Computed values

Formula & Symmetry & Theory & Result \\
\hline
Zr6AgTe2 & P-62m & r2SCAN meta-GGA & convex hull distance ΔE$_{hull}$ 38 meV per atom; cohesive energy 5.11 eV atom⁻¹; Fermi-level density of states 0.52 per eV per atom; Sommerfeld parameter γ from the bare DOS at E$_F$ 11.16 mJ/(mol K²); ρ$_{calc}$ 7.54 g/cm^3; spin-orbit-corrected formation energy per atom -0.490 eV atom⁻¹ \\
Ti$_3$S & I-4 & r2SCAN meta-GGA & convex hull distance ΔE$_{hull}$ 24 meV per atom; cohesive energy 5.15 eV atom⁻¹; Fermi-level density of states 0.83 per eV per atom; Sommerfeld parameter γ from the bare DOS at E$_F$ 7.88 mJ/(mol K²); ρ$_{calc}$ 4.88 g/cm^3 \\
Hf$_8$MnNi$_2$ & C2/m & r2SCAN meta-GGA & convex hull distance ΔE$_{hull}$ 85 meV per atom; cohesive energy 5.89 eV atom⁻¹; Fermi-level density of states 0.37 per eV per atom; Sommerfeld parameter γ from the bare DOS at E$_F$ 9.7 mJ/(mol K²); ρ$_{calc}$ 12.78 g/cm^3; spin-orbit-corrected formation energy per atom -0.127 eV atom⁻¹ \\
ScMgPdGa & F-43m & r2SCAN meta-GGA & convex hull distance ΔE$_{hull}$ 45 meV per atom; cohesive energy 3.83 eV atom⁻¹; Fermi-level density of states 0.51 per eV per atom; Sommerfeld parameter γ from the bare DOS at E$_F$ 4.80 mJ/(mol K²); ρ$_{calc}$ 5.85 g/cm^3 \\
Sr2Au6Ga & Fm-3m & r2SCAN meta-GGA & convex hull distance ΔE$_{hull}$ 43 meV per atom; cohesive energy 3.58 eV atom⁻¹; Fermi-level density of states 0.27 per eV per atom; Sommerfeld parameter γ from the bare DOS at E$_F$ 5.76 mJ/(mol K²); ρ$_{calc}$ 11.77 g/cm^3; spin-orbit-corrected formation energy per atom -0.565 eV atom⁻¹ \\
Ba₂NiO₆Ru & Fm3̄m, no. 225 & r2SCAN+U & convex hull distance ΔE$_{hull}$ 21 meV per atom; Fermi-level density of states 0.68 per eV per atom; Sommerfeld parameter γ from the bare DOS at E$_F$ 16.1 mJ/(mol K²); ρ$_{calc}$ 6.82 g/cm^3 \\
FeAu$_3$ & P4/mmm & r2SCAN meta-GGA & convex hull distance ΔE$_{hull}$ 38 meV per atom; cohesive energy 3.70 eV atom⁻¹; Fermi-level density of states 0.47 per eV per atom; Sommerfeld parameter γ from the bare DOS at E$_F$ 4.44 mJ/(mol K²); ρ$_{calc}$ 16.39 g/cm^3; spin-orbit-corrected formation energy per atom 0.028 eV atom⁻¹ \\
LaY$_6$In & P4/mmm & r2SCAN meta-GGA & convex hull distance ΔE$_{hull}$ 81 meV per atom; cohesive energy 3.99 eV atom⁻¹; Fermi-level density of states 0.72 per eV per atom; Sommerfeld parameter γ from the bare DOS at E$_F$ 13.60 mJ/(mol K²); ρ$_{calc}$ 5.13 g/cm^3 \\
Mg$_3$AgZn$_2$ & Cmmm & r2SCAN meta-GGA & convex hull distance ΔE$_{hull}$ 44 meV per atom; cohesive energy 1.94 eV atom⁻¹; Fermi-level density of states 0.27 per eV per atom; Sommerfeld parameter γ from the bare DOS at E$_F$ 3.90 mJ/(mol K²); ρ$_{calc}$ 4.91 g/cm^3 \\
ScNi$_4$Ga$_2$Al & R-3m & r2SCAN meta-GGA & convex hull distance ΔE$_{hull}$ 58 meV per atom; cohesive energy 4.52 eV atom⁻¹; Fermi-level density of states 0.47 per eV per atom; Sommerfeld parameter γ from the bare DOS at E$_F$ 8.80 mJ/(mol K²); ρ$_{calc}$ 7.31 g/cm^3 \\
Ti$_2$Ga$_2$Al & P4/m & r2SCAN meta-GGA & convex hull distance ΔE$_{hull}$ 8 meV per atom; cohesive energy 4.22 eV atom⁻¹; Fermi-level density of states 0.55 per eV per atom; Sommerfeld parameter γ from the bare DOS at E$_F$ 6.50 mJ/(mol K²); ρ$_{calc}$ 5.60 g/cm^3 \\
ordered Ba$_3$PtI$_{0.5}$Br$_{1.5}$ & C2/m & r2SCAN+rVV10 & convex hull distance ΔE$_{hull}$ 23 meV per atom; cohesive energy 4.17 eV atom⁻¹; Fermi-level density of states 0.41 per eV per atom; Sommerfeld parameter γ from the bare DOS at E$_F$ 5.70 mJ/(mol K²); ρ$_{calc}$ 5.86 g/cm^3; spin-orbit-corrected formation energy per atom -1.524 eV atom⁻¹ \\
MgPt$_2$AuO$_6$ & Cmmm & r2SCAN meta-GGA & convex hull distance ΔE$_{hull}$ 63 meV per atom; cohesive energy 4.31 eV atom⁻¹; Fermi-level density of states 0.23 per eV per atom; Sommerfeld parameter γ from the bare DOS at E$_F$ 5.4 mJ/(mol K²); ρ$_{calc}$ 10.1 g/cm^3; spin-orbit-corrected formation energy per atom -0.973 eV atom⁻¹ \\
Cu6Au2Al & C2/m & r2SCAN meta-GGA & convex hull distance ΔE$_{hull}$ 75 meV per atom; cohesive energy 3.81 eV atom⁻¹; Fermi-level density of states 0.26 per eV per atom; Sommerfeld parameter γ from the bare DOS at E$_F$ 5.49 mJ/(mol K²); ρ$_{calc}$ 10.96 g/cm^3; spin-orbit-corrected formation energy per atom -0.061 eV atom⁻¹ \\
CaFeNiP$_2$ & I-4m2 & r2SCAN meta-GGA & convex hull distance ΔE$_{hull}$ 3 meV per atom; cohesive energy 4.47 eV atom⁻¹; Fermi-level density of states 0.36 per eV per atom; Sommerfeld parameter γ from the bare DOS at E$_F$ 4.20 mJ/(mol K²); ρ$_{calc}$ 4.85 g/cm^3 \\
YRu$_2$ & Fd-3m & r2SCAN meta-GGA & convex hull distance ΔE$_{hull}$ 27 meV per atom; cohesive energy 5.86 eV atom⁻¹; Fermi-level density of states 0.86 per eV per atom; Sommerfeld parameter γ from the bare DOS at E$_F$ 6.09 mJ/(mol K²); ρ$_{calc}$ 9.12 g/cm^3 \\
Sc$_4$IrAl & F-43m & r2SCAN meta-GGA & convex hull distance ΔE$_{hull}$ 18 meV per atom; cohesive energy 5.09 eV atom⁻¹; Fermi-level density of states 0.57 per eV per atom; Sommerfeld parameter γ from the bare DOS at E$_F$ 8.10 mJ/(mol K²); ρ$_{calc}$ 5.26 g/cm^3; spin-orbit-corrected formation energy per atom -0.615 eV atom⁻¹ \\
Ca$_2$NiPdSn$_4$ & Amm2 & r2SCAN meta-GGA & convex hull distance ΔE$_{hull}$ 10 meV per atom; cohesive energy 3.82 eV atom⁻¹; Fermi-level density of states 0.33 per eV per atom; Sommerfeld parameter γ from the bare DOS at E$_F$ 6.24 mJ/(mol K²); ρ$_{calc}$ 6.65 g/cm^3; spin-orbit-corrected formation energy per atom -0.573 eV atom⁻¹ \\
Ba3Bi2O7 & I4/mmm & r2SCAN meta-GGA & convex hull distance ΔE$_{hull}$ 21 meV per atom; cohesive energy 4.67 eV atom⁻¹; Fermi-level density of states 0.15 per eV per atom; Sommerfeld parameter γ from the bare DOS at E$_F$ 4.1 mJ/(mol K²); ρ$_{calc}$ 7.37 g/cm^3; spin-orbit-corrected formation energy per atom -2.043 eV atom⁻¹ \\
Y$_2$Sc$_3$Ni$_2$ & C2/m & r2SCAN meta-GGA & convex hull distance ΔE$_{hull}$ 81 meV per atom; cohesive energy 4.43 eV atom⁻¹; Fermi-level density of states 1.20 per eV per atom; Sommerfeld parameter γ from the bare DOS at E$_F$ 19.88 mJ/(mol K²); ρ$_{calc}$ 4.64 g/cm^3 \\
Ca$_2$CoNi$_3$As$_4$ & P-4m2 & r2SCAN meta-GGA & convex hull distance ΔE$_{hull}$ 12 meV per atom; cohesive energy 4.12 eV atom⁻¹; Fermi-level density of states 0.43 per eV per atom; Sommerfeld parameter γ from the bare DOS at E$_F$ 10.1 mJ/(mol K²); ρ$_{calc}$ 6.30 g/cm^3 \\
YFe$_4$B & P6/mmm & r2SCAN meta-GGA & convex hull distance ΔE$_{hull}$ 22 meV per atom; cohesive energy 4.99 eV atom⁻¹; Fermi-level density of states 0.39 per eV per atom; Sommerfeld parameter γ from the bare DOS at E$_F$ 5.52 mJ/(mol K²); ρ$_{calc}$ 6.81 g/cm^3 \\
WMnNi14 & P4/mmm & r2SCAN meta-GGA & convex hull distance ΔE$_{hull}$ 41 meV per atom; cohesive energy 4.80 eV atom⁻¹; Fermi-level density of states 1.12 per eV per atom; Sommerfeld parameter γ from the bare DOS at E$_F$ 42.1 mJ/(mol K²); ρ$_{calc}$ 10.01 g/cm^3; spin-orbit-corrected formation energy per atom -0.028 eV atom⁻¹ \\
Ba$_2$ZrO$_3$ & Immm & r2SCAN meta-GGA & convex hull distance ΔE$_{hull}$ 121 meV per atom; cohesive energy 5.92 eV atom⁻¹; Fermi-level density of states 0.12 per eV per atom; Sommerfeld parameter γ from the bare DOS at E$_F$ 1.74 mJ/(mol K²); ρ$_{calc}$ 5.97 g/cm^3 \\
BaMg4Al & Pmma & r2SCAN meta-GGA & convex hull distance ΔE$_{hull}$ 53 meV per atom; cohesive energy 2.15 eV atom⁻¹; Fermi-level density of states 0.37 per eV per atom; Sommerfeld parameter γ from the bare DOS at E$_F$ 5.16 mJ/(mol K²); ρ$_{calc}$ 2.58 g/cm^3 \\
LaMnCoC$_2$ & I-4m2 & r2SCAN meta-GGA & convex hull distance ΔE$_{hull}$ 127 meV per atom; cohesive energy 5.59 eV atom⁻¹; Fermi-level density of states 0.36 per eV per atom; Sommerfeld parameter γ from the bare DOS at E$_F$ 4.25 mJ/(mol K²); ρ$_{calc}$ 7.32 g/cm^3 \\
Ir$_3$Zn$_8$ & C2/m & r2SCAN meta-GGA & convex hull distance ΔE$_{hull}$ 50 meV per atom; cohesive energy 3.25 eV atom⁻¹; Fermi-level density of states 0.24 per eV per atom; Sommerfeld parameter γ from the bare DOS at E$_F$ 6.1 mJ/(mol K²); ρ$_{calc}$ 12.2 g/cm^3; spin-orbit-corrected formation energy per atom -0.224 eV atom⁻¹ \\
Hf2TiN2 & Pnma & r2SCAN meta-GGA & convex hull distance ΔE$_{hull}$ 27 meV per atom; cohesive energy 7.01 eV atom⁻¹; Fermi-level density of states 0.35 per eV per atom; Sommerfeld parameter γ from the bare DOS at E$_F$ 4.10 mJ/(mol K²); ρ$_{calc}$ 11.06 g/cm^3; spin-orbit-corrected formation energy per atom -1.613 eV atom⁻¹ \\
ScNiGa$_4$ & Cmcm & r2SCAN meta-GGA & convex hull distance ΔE$_{hull}$ 25 meV per atom; cohesive energy 3.83 eV atom⁻¹; Fermi-level density of states 0.29 per eV per atom; Sommerfeld parameter γ from the bare DOS at E$_F$ 4.08 mJ/(mol K²); ρ$_{calc}$ 6.71 g/cm^3 \\
Zr$_2$Zn$_3$In$_3$ & Pmmm & r2SCAN meta-GGA & convex hull distance ΔE$_{hull}$ 0.0 meV per atom; cohesive energy 3.24 eV atom⁻¹; Fermi-level density of states 0.27 per eV per atom; Sommerfeld parameter γ from the bare DOS at E$_F$ 5.04 mJ/(mol K²); ρ$_{calc}$ 7.89 g/cm^3 \\
Y$_2$MnCoGe$_2$C & Cm & r2SCAN meta-GGA & convex hull distance ΔE$_{hull}$ 8 meV per atom; cohesive energy 5.14 eV atom⁻¹; Fermi-level density of states 0.43 per eV per atom; Sommerfeld parameter γ from the bare DOS at E$_F$ 7.14 mJ/(mol K²); ρ$_{calc}$ 6.43 g/cm^3 \\
WFeSi & Pnma & r2SCAN meta-GGA & convex hull distance ΔE$_{hull}$ 94 meV per atom; cohesive energy 5.93 eV atom⁻¹; Fermi-level density of states 0.68 per eV per atom; Sommerfeld parameter γ from the bare DOS at E$_F$ 4.80 mJ/(mol K²); ρ$_{calc}$ 11.53 g/cm^3; spin-orbit-corrected formation energy per atom -0.151 eV atom⁻¹ \\